First-principles data

Task: estimate the r2SCAN result for chalcopyrite Ga0.5Al0.5P (remark: signs depend on the cell's orientation).
Answer: linear electrooptic coefficient r41 (electronic only) -1.60 pm/V and linear electrooptic coefficient r63 (electronic only) -1.60 pm/V

Task: estimate the r2SCAN result for Ni5AuZn4 in P4/mmm.
Answer: Re(ε) at 633 nm -7.7 and dielectric loss factor ε″ at 633 nm wavelength 14

Q: What does r2SCAN+U give for BaNi2Sn2O7 in I4/mmm?
A: The V/N is 12 Å³ per atom.

Q: What does r2SCAN give for CsRbHfF6 in P-31c?
A: The calculated min. direct gap is 7.50 eV and the calculated band gap with SOC is 7.49 eV.

Task: estimate the r2SCAN result for SmZn2 in Imma.
Answer: Sm 5d partial density of states at the Fermi level per eV per Sm atom 1.41 and Zn 3d partial density of states at the Fermi level per eV per Zn atom 0.014

Task: estimate the r2SCAN result for Hf2Nb2Rh in I4/mmm.
Answer: unscreened Drude plasma frequency ħω_p 4.92 eV, lowest of the three principal unscreened plasma energies 3.05 eV, lowest volume plasmon energy Ep 12.65 eV, plasmonic figure of merit −ε′/ε″ at 633 nm 0.04, total solar absorptance of an opaque surface 36 % and luminous transmittance of a 10 nm thick film 19 %

Task: estimate the SG4 result for ordered PtS0.5Se0.5 in P-4m2 (-2% axial strain in the [110] direction).
Answer: calculated energy gap 0.2 eV

Q: What does r2SCAN give for cubic antiperovskite Na3OI?
A: The conduction-band effective mass is 0.30 mₑ.

Task: estimate the r2SCAN+rVV10 result for BaSn2O2(OH)2 in P21/m.
Answer: stiffness matrix element C11 70.3 GPa, stiffness matrix element C12 22.2 GPa, stiffness matrix element C13 20.5 GPa, stiffness matrix element C22 92.7 GPa, stiffness matrix element C23 11.4 GPa and stiffness matrix element C33 49.3 GPa

Task: estimate the r2SCAN+rVV10 result for PbPr2Se4 in I-42d.
Answer: G 32 GPa and Young modulus 83 GPa

Task: estimate the HSE06 result for PbSi5Ge6 in P3m1 (under an applied pressure of 1.5 GPa).
Answer: electronic density of states near the Fermi level (within about 0.4 eV) 0.112 states/eV per atom

Task: estimate the r2SCAN+U result for Ba2Cu3AmO6 in P4/mmm.
Answer: V/N 15 Å³ per atom

Q: What does HSE06 give for the (110) surface of Y4ZnAl3 in P4/mmm (7.5 Å film) (remark: doubtful: it includes the strain energy of another functional's geometry)?
A: The specific surface energy is 1.2 J/m^2.

Q: What does HSE06 give for interstitial Ag (Ag(i)) diffusion in wurtzite AlN (charge state +1) (remark: this method missed its lab check)?
A: The migration barrier in the (0 0 1) plane is 0.90 eV.

Task: estimate the r2SCAN result for ScRhSi in Pnma.
Answer: Tc (μ* = 0.10) 0.00 K and Tc (μ* = 0.16) 0.00 K

Q: What does HSE06 give for a Bi vacancy in Bi4GeTe7 in P-3m1 (2d site at (1/3, 2/3, 0.15))?
A: The ε(+1/-3) − Ev is 0.28 eV and the Ec − ε(+1/-3) is 0.67 eV.

Q: What does r2SCAN give for HfFe4Cu in F-43m?
A: The magnetisation μ0M is 1.29 T and the spin polarization P at the Fermi energy is -17 %.

Task: estimate the r2SCAN result for Y3Al4Sn2 in C2/m.
Answer: Y 4d partial density of states at the Fermi level per eV per Y atom 0.60, Al 3p partial density of states at the Fermi level per eV per Al atom 0.19, Sn 5s partial density of states at the Fermi level per eV per Sn atom 0.026 and Sn 5p partial density of states at the Fermi level per eV per Sn atom 0.12

Task: estimate the r2SCAN, against HSE06's band edges result for Sn substituting for vanadium in Mg3V2O8 in Cmce.
Answer: acceptor charge transition level referenced to the VBM 2.02 eV, deepest defect transition level, from the nearer of the VBM and CBM 2.02 eV, defect emission peak energy 1.94 eV and classical energy barrier to non-radiative capture at the defect 0.95 eV

Task: estimate the r2SCAN+U result for GeVO4 in Cmmm (at 300 K).
Answer: phonon thermal conductivity 29 W/mK, lattice thermal conductivity without isotope scattering 29 W/mK, κ_lat (grain size 100 nm) 17 W/mK, lattice thermal diffusivity 9.3 mm²/s, isochoric heat capacity Cv 3.05 MJ/(m³ K) and anharmonic phonon linewidth as a percentage of phonon frequency (weighted by heat capacity) 1.3

Q: What does r2SCAN give for hcp Eu?
A: The principal EFG component Vzz at the Eu site is 1.88 ×10²¹ V/m², the EFG asymmetry (Eu) is 0.02, the unsigned quadrupole coupling constant (QCC) of Eu is 41.1 MHz and the highest ν_NQR(Eu) is 12.3 MHz.

Q: What does PBEsol+DMFT give for CaSb2RuO6 in R3?
A: The max. long-lived d moment (PM state) is 1.712 μ_B and the maximum instantaneous local moment of a d shell is 2.044 μ_B.

Task: estimate the r2SCAN+U result for Li6CoBr6Cl2 in R-3m.
Answer: mean Bader charge on lithium atoms 0.91 e, mean Bader charge on cobalt atoms 1.14 e, mean Bader charge on bromine atoms -0.80 e and mean Bader charge on chlorine atoms -0.93 e

Task: estimate the r2SCAN result for BaMg2Ag2Ga2 in R-3m.
Answer: ħω_p 4.66 eV, rms band velocity at the Fermi level 5.83 ×10⁵ m/s, interconnect figure of merit ρλ 15.1 ×10⁻¹⁶ Ω m², lowest plasma frequency ωp 2.91 eV, maximum plasma frequency 5.32 eV and ρ × λ (best axis) 12.3 ×10⁻¹⁶ Ω m²

Q: What does r2SCAN-L give for ordered Hf0.5Ti0.5Te2 in P2/m (remark: doubtful: it includes the strain energy of another functional's geometry)?
A: The formation energy is -0.9 eV/atom.

Q: What does r2SCAN give for AgSO4·H2O in P-1?
A: The O 2p orbital occupancy per atom is 4.9 and the mean energy of the filled oxygen 2p states measured from the valence band edge is -3.71 eV.

Task: estimate the PBEsol result for Tl4MoS4 in P-43m.
Answer: lowest optical-branch frequency at the BZ center (negative for an imaginary mode) 19.23 1/cm

Task: estimate the r2SCAN result for V6FeIr in Amm2.
Answer: V 3d partial density of states at the Fermi level per eV per V atom 0.57, Fe 3d partial density of states at the Fermi level per eV per Fe atom 0.50 and Ir 5d partial density of states at the Fermi level per eV per Ir atom 0.18

Task: estimate the r2SCAN result for PdPtSn in P21/m.
Answer: distance between the nearest palladium and tin atoms 2.64 Å and distance between the nearest platinum and tin atoms 2.71 Å

Task: estimate the r2SCAN result for Hf4VN4 in I4/m.
Answer: principal EFG component Vzz at the Hf site -6.44 ×10²¹ V/m², EFG asymmetry (Hf) 0.21, unsigned quadrupole coupling constant (QCC) of Hf 525 MHz, highest ν_NQR(Hf) 112 MHz, principal EFG component Vzz at the V site -3.11 ×10²¹ V/m² and EFG asymmetry (V) 0.00

Q: What does HSE06 with spin-orbit coupling give for Cd4As2I3 in Pa-3 (at the r2SCAN+rVV10 geometry)?
A: The calculated energy gap is 2.1 eV.

Task: estimate the HSE06 result for TaIrAu in Imm2.
Answer: V/N 16 Å³ per atom